Computed values

When Cd5S2Te3 [Imm2] is calculated with HSE, the unit cell volume (20 atoms) is 620.1 Å³ and the volume per atom is 31.00 Å³.
When O6ScV3 [R3, rhombohedral] is calculated with GGA-PBEsol, the unit cell volume (hexagonal axes, 30 atoms) is 305.5 Å³.
We ran MACE-MPA-0 (a learned potential that was trained on PBE), at its own relaxed structure and not DFT's on Pd2ZrSn [Fm-3m] and found that its unit cell volume (Z = 4) is 291.7 Å³.
We ran PET-OMAD-S (machine-learned potential) on K4ZnP2 [R-3m] and found that its unit cell volume (hexagonal axes, Z = 3) is 696.4 Å³.
We ran r²SCAN on Ba2LuCuO4 [P4/mmm] and found that its unit cell volume is 148.6 Å³ and its number of formula units Z is 1.
When C2Co3Mg2Ni3 [P4mm, tetragonal] is calculated with GGA-PBEsol, the unit cell volume is 105.7 Å³ and the number of atoms in the cell is 10.
When BrILa2S2 [Pmm2, orthorhombic] is calculated with rVV10 (remark: doubtful: it relaxed to a cell whose proportions differ from the given one's by over 8%), the unit cell volume is 204.7 Å³, the number of formula units Z is 1 and the volume per atom is 34.12 Å³.
When TaZr2W2Mo [Amm2] is calculated with r²SCAN+SOC, the unit cell volume is 216.1 Å³ and the number of atoms in the cell is 12.
When RhV [Pmma, orthorhombic] is calculated with GGA-PBEsol, the unit cell volume is 53.24 Å³ and the number of formula units Z is 2.
When Ti8CoNi3 [C2/m] is calculated with HSE (remark: doubtful: a missing or small moment may come from starting with too little spin, or none), the unit cell volume is 342.6 Å³ and the number of formula units Z is 2.
When karrooite (MgTi2O5) [Cmcm] is calculated with LAK, the unit cell volume is 370.7 Å³ and the number of atoms in the cell is 32.
When Ni2TiO4 [Fd-3m] is calculated with r²SCAN+U, the unit cell volume (Z = 8) is 582.4 Å³ and the volume per atom is 10.40 Å³.